Calculated properties

Task: estimate the DFT (r2SCAN) result for Mg on Si's site next to Si on N's site in beta-Si3N4 [P63/m].
Answer: (+3/+1) charge transition level above the VBM 1.37 eV, (+1/0) charge transition level above the VBM 2.40 eV, (0/−1) charge transition level above the VBM 3.03 eV, (−1/−2) charge transition level above the VBM 3.20 eV and (−2/−3) charge transition level above the VBM 3.71 eV

Task: estimate the PBE0 result for a Nb dopant on a Zr site next to a Cl dopant on an O site in monoclinic ZrO2.
Answer: (+4/+2) charge transition level above the VBM 0.79 eV, (+2/+1) charge transition level above the VBM 3.77 eV, (+1/0) charge transition level above the VBM 4.32 eV, (0/−1) charge transition level above the VBM 5.41 eV and (−1/−2) charge transition level above the VBM 5.48 eV

Q: What does PBE0 give for F at an interstitial site next to a Ti dopant on a Hf site in monoclinic HfO2 [No. 14] (remark: the host may rearrange around Ti_Hf–F_i(0); Ti_Hf–F_i can rearrange into a lower defect)?
A: The (0/−1) charge transition level above the VBM is 1.71 eV.

Q: What does hybrid DFT (HSE06) give for H at an interstitial site in SrWON2 [No. 1]?
A: The (+1/0) charge transition level above the VBM is 1.41 eV and the (+1/0) charge transition level below the CBM is 0.00 eV.